Calculated properties

formula	symmetry	case	functional	remark	result	observed
intermetallic ZrTa₃Ga₂	Fmm2, No. 42	-	PET-OMAD-S (machine-learned potential)	-	bulk modulus K 157 GPa	-
CsSeO₂Cl	P2₁/m, No. 11	-	DFT-r2SCAN	-	electric field gradient Vzz at Cs -2.89 ×10²¹ V/m²; cesium electric field gradient (EFG) asymmetry parameter 0.47; size of the Cs NMR quadrupolar coupling CQ 0.239 MHz; highest Cs NQR frequency 0.050 MHz; electric field gradient Vzz at Se -33.5 ×10²¹ V/m²; selenium electric field gradient (EFG) asymmetry parameter 0.66	-
KSr₂Cr₄P₄ (potassium strontium chromium phosphide)	P4mm, No. 99	-	r2SCAN+rVV10	-	density ρ 3.66 g/cc; formation energy with respect to competing phases 28 meV/atom; cohesive energy Ec 3.81 eV per atom; total DOS at the Fermi energy 0.49 per eV per atom	-
La₃CuSiS₇	P6₃, No. 173	-	DFT-r2SCAN	-	average on-site IFC (La) 116 N/m; average on-site IFC (Cu) 99 N/m; average on-site IFC (Si) 305 N/m; average on-site IFC (S) 128 N/m	-
Ba₄Co₄SiGe₃	I4mm, No. 107	-	DFT-PBEsol	-	density of states within about 0.4 eV of the Fermi energy 0.781 states/eV per atom	-
BaCu5Ga7	Imm2	-	DFT-r2SCAN	-	Ga 4p orbital occupancy per atom 2.3; occupied Ga 4p band centre relative to EF -3.92 eV	-
Zr₄Pd₂N (zirconium palladium nitride)	Fd-3m, No. 227	-	DFT-r2SCAN	-	energy below which phonons contribute half of the electrical resistivity at 77 K 9.8 meV	-
MgMn₂O(PO₄)₂	Pnma, No. 62	-	r2SCAN+U	-	volume per atom 11.4 Å^3/atom	-
SrCd₂P₂ (strontium cadmium phosphide)	P-3m1, No. 164	-	PBEsol+D3(BJ)	-	volume per atom 22.4 Å^3/atom	-
SrPuGe	P4/nmm	-	DFT-r2SCAN	-	Ge 4p orbital occupancy per atom 3.3; occupied Ge 4p band centre relative to EF -1.67 eV	-
In2NbCl4F2	C2/m	-	r2SCAN+rVV10	-	size of the Nb NMR quadrupolar coupling CQ 32.0 MHz; highest Nb NQR frequency 5.33 MHz; electric field gradient Vzz at Cl 7.07 ×10²¹ V/m²; chlorine electric field gradient (EFG) asymmetry parameter 0.28; size of the Cl NMR quadrupolar coupling CQ 14.0 MHz; highest Cl NQR frequency 7.07 MHz	-
CsLi₂(OH)₃	P2₁/m, No. 11	electron transport	HSE06 with spin–orbit coupling	-	maximum S²σ/τ at 300 K 2.9 ×10¹⁰ W/(m K² s); maximum S²σ/τ at 600 K 8.1 ×10¹⁰ W/(m K² s); maximum S²σ/τ at 900 K 14 ×10¹⁰ W/(m K² s)	-
intermetallic La₂Cu₃	Cmcm, No. 63	-	DFT-r2SCAN	-	net magnetization 0.05 μB per atom	-
K₂NaLuP₂ (potassium sodium lutetium phosphide)	Ibam, No. 72	-	r2SCAN+rVV10	-	density of states effective mass for electrons 1.2 m_e; conduction-band effective DOS at 300 K 3.2e+19 cm⁻³; energy separation to the next conduction band 0.02 eV; hole mass 1.2 m_e; DOS effective mass m*_DOS (holes) 2.3 m_e; valence-band effective DOS at 300 K 9e+19 cm⁻³	-
KScHf2O6	Imm2	-	DFT-HSE06	-	computed band gap 5.56 eV	-
MgMn₃TiO₈ (magnesium manganese titanium oxide)	C2/m, No. 12	-	r2SCAN+U	-	C46 2.2 GPa	-
film of FeS₂(100) on BaWO₄(001)	-	-	r2SCAN+rVV10	-	W_sep 1.18 J/m2; shortest distance across the interface 2.10 Å; interface dipole barrier 1.07 eV	-
Na₂Pt₄Sb₃ (sodium platinum antimonide)	Cmce, No. 64	-	DFT-r2SCAN	-	modulus of rigidity (G) 29 GPa; E 80 GPa	-
Ga₅Al₂As₆Sb	R3m, No. 160	V_Ga (q = 0) defect (site 5 of 5), calculated in a cell of 42 atoms	r2SCAN+D3(BJ)	doubtful	M_tot per cell 0.933 Bohr magnetons; largest local spin magnetic moment μ_spin 0.222 Bohr magnetons	-
Ta₃CoAl₂C (tantalum cobalt aluminum carbide)	Fd-3m, No. 227	-	DFT-r2SCAN	-	phonon cutoff energy 86 meV	-
intermetallic HfScAu₈Zn₂	P-1, No. 2	-	DFT (LDA)	-	density of states within about 0.4 eV of the Fermi energy 0.326 states/eV per atom	-
Zr4ZnC2Sb	P-6m2	-	DFT-r2SCAN	-	N(EF) including spin-orbit coupling 0.51 per eV per atom	-
Mg₂SnF₆ (magnesium tin fluoride)	P-31m, No. 162	-	DFT-r2SCAN	-	electric field gradient Vzz at F -3.87 ×10²¹ V/m²; fluorine electric field gradient (EFG) asymmetry parameter 0.51	-
Ca₂Si₅N₈	Cc, No. 9	electron transport	HSE06 with spin–orbit coupling	-	Seebeck coefficient S at T = 600 K and doping concentration 1e+18 cm⁻³ -506 μV K⁻¹; Seebeck coefficient S at T = 600 K and doping concentration 1e+19 cm⁻³ -310 μV K⁻¹; Seebeck coefficient S at T = 600 K and doping concentration 1e+20 cm⁻³ -134 μV K⁻¹; Seebeck coefficient S at T = 600 K and doping concentration 1e+21 cm⁻³ -29 μV K⁻¹	-
Y2NbRh3	R-3m	-	DFT-r2SCAN	-	volume per atom 18.7 Å^3/atom	-
Sr₂Ca₂As₂O	I4/mmm, No. 139	hole carriers	r2SCAN with spin–orbit coupling	-	maximum S²σ/τ at 300 K 6.9 ×10¹⁰ W/(m K² s); maximum S²σ/τ at 600 K 18 ×10¹⁰ W/(m K² s); maximum S²σ/τ at 900 K 31 ×10¹⁰ W/(m K² s)	-
film of CsF(100) on BaZrO₃(100)	-	-	r2SCAN+rVV10	-	W_sep 1.64 J/m2; shortest distance across the interface 2.20 Å; interface dipole barrier -1.76 eV	-
monosodium cyanamide	Pbcm, No. 57	-	DFT-r2SCAN	-	one-dimensional rms displacement of Na atoms at 0 K 0.070 Å; one-dimensional rms displacement of C atoms at 0 K 0.066 Å; one-dimensional rms displacement of N atoms at 0 K 0.075 Å; one-dimensional rms displacement of H atoms at 0 K 0.161 Å	-
Sc₃Np(BO₃)₄	C2, No. 5	-	DFT-r2SCAN	-	m* of holes at 2° from the c-axis 13 m_e	-
intermetallic TaIrAl₂	P4/mmm, No. 123	-	DFT-r2SCAN	-	volume per atom 15.0 Å^3/atom	-
intermetallic In₄GaSn	C2/m, No. 12	-	DFT-r2SCAN	-	bare plasma frequency ωpl 5.42 eV; rms electron group velocity at EF 8.20 ×10⁵ m/s; ρ·λ 15.0 ×10⁻¹⁶ Ω m²; smallest intraband plasma frequency 4.86 eV; max. plasma freq. 5.94 eV; product of resistivity and electron mean free path along the most favourable axis 13.0 ×10⁻¹⁶ Ω m²	-
γ-lithium iron dioxide	-	-	r2SCAN+U	-	energy above the hull (EAH) 0.0 meV/atom; density ρ 4.40 g/cc	LiFeO2 (cubic, Fm-3m): density 4.368 g/cm³ (single crystal)